Calculated properties

Crystal & Symmetry & Method & Result \\
\hline
K4Ge9O20 & I41/a & r2SCAN & single-crystal elastic constant C11 104 GPa; single-crystal elastic constant C12 25.7 GPa; single-crystal elastic constant C13 41.0 GPa; single-crystal elastic constant C33 117 GPa; single-crystal elastic constant C44 39.8 GPa; single-crystal elastic constant C66 28.1 GPa \\
Ba2Ca4Bi3F2 & I4/mmm & r2SCAN+rVV10 & single-crystal elastic constant C11 74.1 GPa; single-crystal elastic constant C12 31.3 GPa; single-crystal elastic constant C13 19.5 GPa; single-crystal elastic constant C33 71.6 GPa; single-crystal elastic constant C44 21.9 GPa; single-crystal elastic constant C66 42.3 GPa \\
CsUNbO6 & P21/c & r2SCAN & single-crystal elastic constant C44 36.4 GPa; single-crystal elastic constant C55 12.9 GPa; single-crystal elastic constant C66 12.2 GPa; single-crystal elastic constant C15 -3.1 GPa; single-crystal elastic constant C25 -9.5 GPa; single-crystal elastic constant C35 -20.1 GPa \\
GaS2 & P-1 & r2SCAN+rVV10 & single-crystal elastic constant C24 -1.7 GPa; single-crystal elastic constant C25 -0.5 GPa; single-crystal elastic constant C26 2.9 GPa; single-crystal elastic constant C34 -11.7 GPa; single-crystal elastic constant C35 13.4 GPa; single-crystal elastic constant C36 -5.5 GPa \\
Y6MoO12 & R-3 & r2SCAN & single-crystal elastic constant C11 245 GPa; single-crystal elastic constant C12 123 GPa; single-crystal elastic constant C13 97.1 GPa; single-crystal elastic constant C33 270 GPa; single-crystal elastic constant C44 77.8 GPa; single-crystal elastic constant C14 -7.4 GPa \\
Ta3Nb4Rh & P4/mmm & r2SCAN & single-crystal elastic constant C11 267 GPa; single-crystal elastic constant C12 184 GPa; single-crystal elastic constant C13 157 GPa; single-crystal elastic constant C33 276 GPa; single-crystal elastic constant C44 46.8 GPa; single-crystal elastic constant C66 51.6 GPa \\
CaLa2Pd4Ge3 & P-4m2 & r2SCAN & single-crystal elastic constant C11 128 GPa; single-crystal elastic constant C12 65.6 GPa; single-crystal elastic constant C13 79.5 GPa; single-crystal elastic constant C33 113 GPa; single-crystal elastic constant C44 17.6 GPa; single-crystal elastic constant C66 31.2 GPa \\
MgFe3(PO4)3 & P1 & r2SCAN+U & single-crystal elastic constant C45 -2.9 GPa; single-crystal elastic constant C46 3.6 GPa; single-crystal elastic constant C56 6.3 GPa \\
Ta2IrSe6 & C2/m & r2SCAN+rVV10 & single-crystal elastic constant C46 15.8 GPa \\
HoFe4Al8 & I4/mmm & r2SCAN & single-crystal elastic constant C11 285 GPa; single-crystal elastic constant C12 37.2 GPa; single-crystal elastic constant C13 42.9 GPa; single-crystal elastic constant C33 268 GPa; single-crystal elastic constant C44 72.4 GPa; single-crystal elastic constant C66 78.8 GPa \\
LaMg11Pt & C2/m & r2SCAN & single-crystal elastic constant C44 45.3 GPa; single-crystal elastic constant C55 30.1 GPa; single-crystal elastic constant C66 17.8 GPa; single-crystal elastic constant C15 2.8 GPa; single-crystal elastic constant C25 -6.6 GPa; single-crystal elastic constant C35 0.4 GPa \\
ScRh5 & Cmmm & r2SCAN & single-crystal elastic constant C11 334 GPa; single-crystal elastic constant C12 169 GPa; single-crystal elastic constant C13 176 GPa; single-crystal elastic constant C22 328 GPa; single-crystal elastic constant C23 163 GPa; single-crystal elastic constant C33 337 GPa \\